{"formula": "Co2Ge", "sg": "Pnma", "xc": "PBEsol", "formation energy [eV/atom]": -0.21}
{"formula": "ZrNbAlGa3", "sg": "R3m", "xc": "PBEsol", "formation energy [eV/atom]": -0.41}
{"formula": "InSbSe3", "sg": "P21/m", "xc": "r2SCAN+rVV10", "formation energy [eV/atom]": -0.48}
{"formula": "ThPN3", "sg": "Cmcm", "xc": "r²SCAN", "formation energy [eV/atom]": -1.52}
{"formula": "Cs3RbV2Br9", "sg": "C2/m", "xc": "r2SCAN+U+rVV10", "formation energy [eV/atom]": -1.59}
{"formula": "Er2Mo2C3", "sg": "C2/m", "xc": "r²SCAN", "formation energy [eV/atom]": -0.50}
{"formula": "YMgRhPt", "sg": "F-43m", "xc": "r²SCAN", "formation energy [eV/atom]": -0.88}
{"formula": "AgGaSO", "sg": "P1", "case": "P1 configuration, 60% heteroatomic pairs", "xc": "r²SCAN", "remark": "doubtful: a label or description may not fit the structure that was computed", "formation energy [eV/atom]": -0.97}
{"formula": "TaCoSi", "sg": "Pnma", "xc": "PBEsol", "formation energy [eV/atom]": -0.80}
{"formula": "TlInGa2Se4", "sg": "I422", "xc": "r²SCAN", "formation energy [eV/atom]": -0.63}
{"formula": "Dy2CuGe4O12", "sg": "P-1", "xc": "r2SCAN+U", "formation energy [eV/atom]": -2.39}
{"formula": "NaLiMn(CO3)(PO4)", "sg": "P21", "xc": "r2SCAN+U", "formation energy [eV/atom]": -2.20}
{"formula": "Y3FeSn", "sg": "Pm-3m", "xc": "BLYP", "formation energy [eV/atom]": -0.19}
{"formula": "CaEu2UN4", "sg": "I4/mmm", "xc": "r²SCAN", "formation energy [eV/atom]": -1.47}
{"formula": "Rb(NH3)2I", "sg": "C2/c", "xc": "r2SCAN+rVV10", "formation energy [eV/atom]": -0.62}
{"formula": "NbNi6Cd", "sg": "P4/mmm", "xc": "r2SCAN+rVV10", "formation energy [eV/atom]": -0.11}